DFT-PBEsol predicts that SrSnTe2 [Cm] has a mean atomic volume of 34.3 Å^3/atom.
DFT (r2SCAN) gives CaLaCuGaO5 [No. 8] an electron density-of-states effective mass of 2.9 m0, an electron effective density of states (Nc) at 300 K of 1.3e+20 cm^-3, an energy of the next same-spin conduction band above the lowest conduction band of 2.82 eV, a mh of 0.65 m0, a density of states effective mass of holes of 1.9 m0 and an effective density of states for holes at T = 300 K of 6.5e+19 cm^-3.
r2SCAN+U shifted to the HSE06 gap predicts that gillardite (Cu3Ni(OH)6Cl2) has a refractive index at 589 nm (E ⊥ c) of 1.87 and a n (E ∥ c, λ = 589 nm) of 1.78.
r2SCAN+rVV10 gives Mg5Bi2 [No. 15] an optical dielectric constant (real part, 633 nm) of -6.8 and an imaginary part of the relative permittivity at 633 nm of 28.
r2SCAN+D3(BJ) predicts that BaB2GeO6 [R-3] (+1.5% uniaxial strain along [0001]) has a lowest zone-centre optic mode frequency (negative when imaginary) of 104.5 cm⁻¹, an average ε∞ of 3.093, a long-wavelength refractive index n∞ averaged over polarisation directions of 1.759 and an optical anisotropy Δn (ne − no) of -0.084.
r2SCAN with HSE06's shift predicts that amorphous Ga52In35W13 oxide (remark: a learned potential made the glass) has a computed optical band gap (Tauc) of 3.564 eV and a RI at 633 nm of 2.003.
r2SCAN with HSE06 band edges gives a F-for-O substitution in tetragonal SrSnO3 (crystallographic site 4a located at 0, 0, 0.25) a (+/0) level relative to the valence band maximum of 3.46 eV and a (+/0) level's depth below the conduction band minimum of 0.01 eV.
DFT (r2SCAN) gives K3Ca2OsO6 [No. 12] an electron density-of-states effective mass of 13 m0, an electron effective density of states (Nc) at 300 K of 1.2e+21 cm^-3, an energy of the next same-spin conduction band above the lowest conduction band of 0.00 eV, a mh of 8.4 m0, a density of states effective mass of holes of 15 m0 and an effective density of states for holes at T = 300 K of 1.4e+21 cm^-3.
DFT (r2SCAN) gives ErRhGe [No. 62] a principal component of the electric field gradient at the rhodium site of 5.30 ×10²¹ V/m², an electric field gradient asymmetry η at the rhodium nucleus of 0.48, a principal component of the electric field gradient at the germanium site of 3.71 ×10²¹ V/m², an electric field gradient asymmetry η at the germanium nucleus of 0.51, an abs(CQ) for Ge of 17.6 MHz and a highest Ge NQR frequency of 2.86 MHz.
DFT (r2SCAN) gives the 193Ir Mössbauer spectrum of Mg4IrPdIn2 [No. 187] an Ir isomer shift δ (vs. Ir metal) of 0.12 mm/s.
r2SCAN + spin-orbit coupling predicts that AuSiAs [No. 5] (remark: The undoped crystal's own electrons and holes change the coefficient by 10 μV/K or more up to 10¹⁸ per cm³ at 600 K and up to 10¹⁹ at 900 K, and the second set's often at heavier doping and lower temperature too. Those values hang on the gap, and on giving electrons and holes the same relaxation time. r2SCAN usually makes a gap too narrow. HSE06 gives these bands a gap of 0.78 eV) has a Seebeck coefficient along the maximum-conductivity direction at zero doping and T = 300 K of 413 uV/K, a Seebeck coefficient along the maximum-conductivity direction at zero doping and T = 600 K of 194 uV/K, a Seebeck coefficient along the maximum-conductivity direction at zero doping and T = 900 K of 112 uV/K, an intrinsic Seebeck coefficient along the second most conductive axis at 300 K of -898 uV/K, an intrinsic Seebeck coefficient along the second most conductive axis at 600 K of 233 uV/K and an intrinsic Seebeck coefficient along the second most conductive axis at 900 K of 185 uV/K.
r2SCAN+rVV10 gives Cs2AgRhBr6 [No. 225] an E_f of -1.16 eV atom⁻¹.
DFT (r2SCAN) gives Sc2MgRh4In [No. 123] a nearest-neighbour Mg–Rh distance of 2.74 Å, a nearest-neighbour Sc–Rh distance of 2.74 Å and a nearest-neighbour Rh–In distance of 2.76 Å.
hybrid DFT (HSE06) gives Cr2VO6 [No. 136] a computed Eg (one spin channel) of 2.97 eV.
DFT (r2SCAN) gives IrPdPt6 [No. 123] an absorption cross section per unit volume of a small sphere in water from 400 to 700 nm of 9.9 μm²/μm³ and an absorption cross section per unit volume of a small sphere in water from 700 to 1350 nm of 1.8 μm²/μm³.
DFT (r2SCAN) gives Ca5CuIn4 [No. 123] (remark: metallic, and in good metals electrons carry most of the heat) a bulk/shear modulus ratio of 1.84, a vl of 3.86 km/s, a speed of sound (transverse waves) of 2.17 km/s, an average speed of sound of 2.41 km/s, a Debye temperature (ΘD) of 239 K and a theoretical minimum κL of 0.51 W/(m·K).
hybrid DFT (HSE06) predicts that C17H15IO2S [P-1] has a computed smallest valence-to-conduction band separation at the same k-point of 3.60 eV, a computed band gap with SOC of 3.48 eV and a computed SOC-corrected minimum direct gap of 3.59 eV.
r2SCAN+rVV10 with HSE06 band edges predicts that tetragonal Na4OI2 (001) grown on tetragonal gold(I) bromide (001) has a valence band step from AuBr to Na4OI2 of 0.422 eV and a conduction band step from AuBr to Na4OI2 of 1.64 eV.
DFT (r2SCAN) predicts that RuPdGa2 [P4/mmm] has a bulk modulus of 190 GPa.
DFT (r2SCAN) predicts that the (110) surface of TiOsGe [Ima2] has a surface energy per unit area of 2.05 J/m².
r2SCAN and r2SCAN+rVV10 predicts that Tl4SiS4 [No. 9] (remark: signs depend on the cell's orientation) has an ionic part of the EO coefficient r11 of -11.1 pm/V, an ionic part of the EO coefficient r31 of -3.73 pm/V, an ionic part of the EO coefficient r13 of -3.42 pm/V, an ionic part of the EO coefficient r51 of -3.08 pm/V, an ionic part of the EO coefficient r42 of -1.73 pm/V and an ionic part of the EO coefficient r62 of 1.38 pm/V.
r2SCAN+rVV10 with HSE06 band edges gives tetragonal terbium vanadate (100) grown on tetragonal hafnium germanate (112) (remark: 4f levels left out) a valence band step from HfGeO4 to TbVO4 of -0.389 eV and a conduction band step from HfGeO4 to TbVO4 of -2.18 eV.
r2SCAN+U predicts that Mg3FeO4 [No. 11] has an elastic constant C44 of 105 GPa, an elastic constant C55 of 74.3 GPa, an elastic constant C66 of 79.3 GPa, an elastic constant C15 of 9.9 GPa, an elastic constant C25 of 32.9 GPa and an elastic constant C35 of 18.4 GPa.
r2SCAN+D3(BJ) predicts that ZrSnPtS6 [No. 156] has a lowest zone-centre optic mode frequency (negative when imaginary) of 24.57 cm⁻¹.
HSE06 + spin-orbit coupling gives electrons in CaGeO3 [C2/c] a thermoelectric power at 300 K and a carrier density of 1e+18 cm⁻³ of -387 uV/K, a thermoelectric power at 300 K and a carrier density of 1e+19 cm⁻³ of -198 uV/K and a thermoelectric power at 300 K and a carrier density of 1e+20 cm⁻³ of -61 uV/K.
DFT (r2SCAN) predicts that HfZrFe2 [Fm-3m] has a magnetic moment per atom of 0.00 μ_B/atom.
r2SCAN + spin-orbit coupling predicts that Cu2InGaO4 [No. 164] (remark: The undoped crystal's own electrons and holes change the coefficient by 10 μV/K or more up to 10¹⁸ per cm³ at 600 K and up to 10¹⁹ at 900 K, and the second set's often at heavier doping and lower temperature too. Those values, of which some even have their sign reversed, hang on the gap, and on giving electrons and holes the same relaxation time. r2SCAN usually makes a gap too narrow. HSE06 gives these bands a gap of 1.86 eV) has an undoped Seebeck coefficient at 600 K of -404 uV/K and an undoped Seebeck coefficient at 900 K of -251 uV/K.
DFT (r2SCAN) predicts that Zr5FePt2 [No. 55] has an imaginary part of the interband dielectric function at 0.5 eV of 70, an imaginary part of the interband dielectric function at 0.75 eV of 48, an imaginary part of the interband dielectric function at 1 eV of 36, an imaginary part of the interband dielectric function at 1.25 eV of 29, an imaginary part of the interband dielectric function at 1.5 eV of 27 and an imaginary part of the interband dielectric function at 2 eV of 22.
r2SCAN + spin-orbit coupling predicts that conduction electrons in Zn3InAlSe6 [No. 146] has a thermoelectric power at 600 K and a carrier density of 1e+18 cm⁻³ of -368 uV/K, a thermoelectric power at 600 K and a carrier density of 1e+19 cm⁻³ of -183 uV/K and a thermoelectric power at 600 K and a carrier density of 1e+20 cm⁻³ of -60 uV/K.
DFT (r2SCAN) gives LaPtAl5 [P4/mmm] a DOS at EF with SOC of 0.38 per eV per atom and a cohesive energy including spin-orbit coupling of 4.47 eV atom⁻¹.
DD-RSH-CAM gives a Li-for-Hg substitution in HgGa4As4Se [No. 160] a (0/-) level relative to the valence band maximum of 0.02 eV and a (0/-) level's depth below the conduction band minimum of 1.13 eV.
r2SCAN+rVV10 predicts that YGaS3 [Ama2] has an avg. Bader charge (Y) of 2.05 e, an avg. Bader charge (Ga) of 1.32 e and an avg. Bader charge (S) of -1.12 e.